DFT results

According to DFT (r2SCAN), Sc3MgAu4 [R-3m] has a plasma frequency of 4.64 eV, a rms Fermi velocity of 5.92 ×10⁵ m/s, a resistivity times mean free path of 14.4 ×10⁻¹⁶ Ω m², a lowest plasma frequency of 4.12 eV, a highest plasma frequency of 4.88 eV and a resistivity times mean free path along best axis of 12.9 ×10⁻¹⁶ Ω m².

According to r2SCAN+rVV10, Pd3RhSe8 [R-3m] has a plasma frequency of 2.25 eV, a rms Fermi velocity of 3.65 ×10⁵ m/s, a resistivity times mean free path of 40.4 ×10⁻¹⁶ Ω m², a lowest plasma frequency of 1.71 eV, a highest plasma frequency of 2.47 eV and a resistivity times mean free path along best axis of 36.1 ×10⁻¹⁶ Ω m².

According to DFT (r2SCAN), Sr2Pt3Zn [P63/mmc] has a plasma frequency of 3.62 eV, a rms Fermi velocity of 4.55 ×10⁵ m/s, a resistivity times mean free path of 19.5 ×10⁻¹⁶ Ω m², a lowest plasma frequency of 3.55 eV, a highest plasma frequency of 3.75 eV and a resistivity times mean free path along best axis of 17.7 ×10⁻¹⁶ Ω m².

According to r2SCAN+rVV10, La2AgSnSe5 [Cmc2_1] has a plasma frequency of 2.00 eV, a rms Fermi velocity of 3.35 ×10⁵ m/s, a resistivity times mean free path of 44.4 ×10⁻¹⁶ Ω m², a lowest plasma frequency of 1.85 eV, a highest plasma frequency of 2.26 eV and a resistivity times mean free path along best axis of 35.6 ×10⁻¹⁶ Ω m².

According to DFT (r2SCAN), Li2ScPaSe4 [P2/m] has a plasma frequency of 1.20 eV, a rms Fermi velocity of 1.85 ×10⁵ m/s, a resistivity times mean free path of 65.4 ×10⁻¹⁶ Ω m², a lowest plasma frequency of 0.27 eV, a highest plasma frequency of 1.65 eV and a resistivity times mean free path along best axis of 37.1 ×10⁻¹⁶ Ω m².

According to DFT (r2SCAN), Cr2Zn9Ga3 [P-3m1] has a plasma frequency of 3.01 eV, a rms Fermi velocity of 3.39 ×10⁵ m/s, a resistivity times mean free path of 21.0 ×10⁻¹⁶ Ω m², a lowest plasma frequency of 2.32 eV, a highest plasma frequency of 3.30 eV and a resistivity times mean free path along best axis of 18.8 ×10⁻¹⁶ Ω m².

At the DFT (r2SCAN) level, Sc3Ag2Zn [P4/mmm] shows a plasma frequency of 4.49 eV, a rms Fermi velocity of 4.62 ×10⁵ m/s, a resistivity times mean free path of 11.6 ×10⁻¹⁶ Ω m², a lowest plasma frequency of 4.45 eV, a highest plasma frequency of 4.51 eV and a resistivity times mean free path along best axis of 11.4 ×10⁻¹⁶ Ω m².

According to DFT (r2SCAN), CaRu2GeP [I4mm] has a plasma frequency of 3.94 eV, a rms Fermi velocity of 4.41 ×10⁵ m/s, a resistivity times mean free path of 15.1 ×10⁻¹⁶ Ω m², a lowest plasma frequency of 3.75 eV, a highest plasma frequency of 4.29 eV and a resistivity times mean free path along best axis of 12.1 ×10⁻¹⁶ Ω m².

At the DFT (r2SCAN) level, Rh2CrGe [I4/mmm] shows a plasma frequency of 2.47 eV, a rms Fermi velocity of 2.89 ×10⁵ m/s, a resistivity times mean free path of 26.8 ×10⁻¹⁶ Ω m², a lowest plasma frequency of 2.05 eV, a highest plasma frequency of 3.15 eV and a resistivity times mean free path along best axis of 19.5 ×10⁻¹⁶ Ω m².

According to DFT (r2SCAN), Mn2CoInN [P4/mmm] has a plasma frequency of 2.02 eV, a rms Fermi velocity of 2.68 ×10⁵ m/s, a resistivity times mean free path of 34.2 ×10⁻¹⁶ Ω m², a lowest plasma frequency of 1.95 eV, a highest plasma frequency of 2.06 eV and a resistivity times mean free path along best axis of 33.3 ×10⁻¹⁶ Ω m².

At the DFT (r2SCAN) level, TlAgCd2F8 [Pmmm] shows a plasma frequency of 0.74 eV, a rms Fermi velocity of 1.51 ×10⁵ m/s, a resistivity times mean free path of 202 ×10⁻¹⁶ Ω m², a lowest plasma frequency of 0.64 eV, a highest plasma frequency of 0.82 eV and a resistivity times mean free path along best axis of 130 ×10⁻¹⁶ Ω m².

At the DFT (r2SCAN) level, Sc3ZrCo2 [Pmc2_1] shows a plasma frequency of 2.22 eV, a rms Fermi velocity of 1.96 ×10⁵ m/s, a resistivity times mean free path of 21.2 ×10⁻¹⁶ Ω m², a lowest plasma frequency of 1.75 eV, a highest plasma frequency of 2.92 eV and a resistivity times mean free path along best axis of 12.0 ×10⁻¹⁶ Ω m².

At the DFT (r2SCAN) level, La2NiPt4Si3 [P-4m2] shows a plasma frequency of 3.81 eV, a rms Fermi velocity of 3.78 ×10⁵ m/s, a resistivity times mean free path of 14.1 ×10⁻¹⁶ Ω m², a lowest plasma frequency of 1.96 eV, a highest plasma frequency of 4.46 eV and a resistivity times mean free path along best axis of 10.6 ×10⁻¹⁶ Ω m².

According to DFT (r2SCAN), ZrPd2Zn2 [C2/m] has a plasma frequency of 4.36 eV, a rms Fermi velocity of 5.16 ×10⁵ m/s, a resistivity times mean free path of 14.4 ×10⁻¹⁶ Ω m², a lowest plasma frequency of 3.64 eV, a highest plasma frequency of 5.02 eV and a resistivity times mean free path along best axis of 10.8 ×10⁻¹⁶ Ω m².

At the DFT (r2SCAN) level, Ti3GeO [Cmcm] shows a plasma frequency of 2.88 eV, a rms Fermi velocity of 3.02 ×10⁵ m/s, a resistivity times mean free path of 19.8 ×10⁻¹⁶ Ω m², a lowest plasma frequency of 2.19 eV, a highest plasma frequency of 3.26 eV and a resistivity times mean free path along best axis of 15.6 ×10⁻¹⁶ Ω m².

According to DFT (r2SCAN), BaInSi [P6_3/mmc] has a plasma frequency of 2.67 eV, a rms Fermi velocity of 4.13 ×10⁵ m/s, a resistivity times mean free path of 29.6 ×10⁻¹⁶ Ω m², a lowest plasma frequency of 2.65 eV, a highest plasma frequency of 2.70 eV and a resistivity times mean free path along best axis of 29.2 ×10⁻¹⁶ Ω m².

According to DFT (r2SCAN), Pu2Os3Si [R-3m] has a plasma frequency of 3.38 eV, a rms Fermi velocity of 2.24 ×10⁵ m/s, a resistivity times mean free path of 11.4 ×10⁻¹⁶ Ω m², a lowest plasma frequency of 3.13 eV, a highest plasma frequency of 3.85 eV and a resistivity times mean free path along best axis of 9.07 ×10⁻¹⁶ Ω m².

According to DFT (r2SCAN), Mg6In2Al [C2/c] has a plasma frequency of 6.22 eV, a rms Fermi velocity of 8.93 ×10⁵ m/s, a resistivity times mean free path of 12.2 ×10⁻¹⁶ Ω m², a lowest plasma frequency of 5.95 eV, a highest plasma frequency of 6.45 eV and a resistivity times mean free path along best axis of 11.3 ×10⁻¹⁶ Ω m².

According to DFT (r2SCAN), SrPd2P2 [I4/mmm] has a plasma frequency of 4.97 eV, a rms Fermi velocity of 6.85 ×10⁵ m/s, a resistivity times mean free path of 13.8 ×10⁻¹⁶ Ω m², a lowest plasma frequency of 4.40 eV, a highest plasma frequency of 5.95 eV and a resistivity times mean free path along best axis of 10.1 ×10⁻¹⁶ Ω m².

According to DFT (r2SCAN), Sr3Mg7Ag2 [R-3m] has a plasma frequency of 4.17 eV, a rms Fermi velocity of 5.21 ×10⁵ m/s, a resistivity times mean free path of 17.0 ×10⁻¹⁶ Ω m², a lowest plasma frequency of 3.82 eV, a highest plasma frequency of 4.79 eV and a resistivity times mean free path along best axis of 13.2 ×10⁻¹⁶ Ω m².

At the DFT (r2SCAN) level, Y10Si3Sb3 [P-62m] shows a plasma frequency of 2.26 eV, a rms Fermi velocity of 2.93 ×10⁵ m/s, a resistivity times mean free path of 29.6 ×10⁻¹⁶ Ω m², a lowest plasma frequency of 2.19 eV, a highest plasma frequency of 2.41 eV and a resistivity times mean free path along best axis of 27.0 ×10⁻¹⁶ Ω m².

According to DFT (r2SCAN), La2NiAu [Pmn2_1] has a plasma frequency of 3.23 eV, a rms Fermi velocity of 3.41 ×10⁵ m/s, a resistivity times mean free path of 17.7 ×10⁻¹⁶ Ω m², a lowest plasma frequency of 2.84 eV, a highest plasma frequency of 3.64 eV and a resistivity times mean free path along best axis of 14.3 ×10⁻¹⁶ Ω m².

At the DFT (r2SCAN) level, Cu2ZrSi [Cmcm] shows a plasma frequency of 3.37 eV, a rms Fermi velocity of 4.32 ×10⁵ m/s, a resistivity times mean free path of 20.4 ×10⁻¹⁶ Ω m², a lowest plasma frequency of 2.92 eV, a highest plasma frequency of 3.86 eV and a resistivity times mean free path along best axis of 16.2 ×10⁻¹⁶ Ω m².

At the r2SCAN+rVV10 level, La2PS [Pmmn] shows a plasma frequency of 4.13 eV, a rms Fermi velocity of 6.87 ×10⁵ m/s, a resistivity times mean free path of 20.5 ×10⁻¹⁶ Ω m², a lowest plasma frequency of 3.83 eV, a highest plasma frequency of 4.50 eV and a resistivity times mean free path along best axis of 17.8 ×10⁻¹⁶ Ω m².